Computed values

[r2SCAN+rVV10] C6H8K2O8 (space group No. 14): electric field gradient (EFG) V_zz at potassium nuclei = -2.36 ×10²¹ V/m², K-site field-gradient asymmetry parameter = 0.48, magnitude of C_Q(K) = 3.44 MHz, highest ν_NQR(K) = 1.78 MHz
[r2SCAN] V8C7 (space group P4332), dilute Cu solute (remark: it replaces V): dissolution energy at saturation = 2.67 eV, volume change ΔV = 0.3 Å³ per solute atom
[r2SCAN+D3(BJ)] C18H15ClF3NO (space group No. 1): formation energy = -0.31 eV/atom
[HSE06 + SOC] ordered Mg0.5Hg0.5S (space group No. 160): undoped Seebeck coefficient α at 900 K (scattering rate ∝ DOS) = -917 uV/K
[r2SCAN] CrPTi (space group No. 189): maximum phonon frequency = 499 cm-1, DOS-weighted average phonon frequency ω_av = 288 cm-1, Debye temperature from the mean lattice vibrational frequency = 553 K, widest gap in the phonon density of states = 14 cm-1, zero-point energy (ZPE) = 53.6 meV per atom, specific heat c_v at 298 K = 0.483 J/(g K)
[r2SCAN] zinc-blende BeS: maximum phonon frequency = 674 cm-1, highest LO phonon frequency at Γ = 674 cm-1, DOS-weighted average phonon frequency ω_av = 406 cm-1, Debye temperature from the mean lattice vibrational frequency = 778 K, widest gap in the phonon density of states = 126 cm-1, zero-point energy (ZPE) = 75.5 meV per atom
[r2SCAN+rVV10] Cs2Bi8Se13 (space group P21/m): formation energy = -0.63 eV/atom
[Boltzmann equation in PET-OMat, on a structure that the potential relaxed and DFT didn't] MgPdTe (space group F-43m), temperature: 300: average phonon linewidth as a percentage of frequency at 300 K from a BTE calculation with a machine learning potential (MLP) = 3.10 %, relative coherence contribution to the lattice thermal conductivity at 300 K (BTE, machine-learned potential) = 3.48 %, proportion of heat-carrying phonon scattering due to 4-phonon interactions at 300 K (Peierls-Boltzmann equation, machine-learning force field) = 20.2 %, phonon mean-free-path at a normalised accumulated thermal conductivity of 0.5 at 300 K (Peierls–Boltzmann equation, ML interatomic potential) = 18.1 nm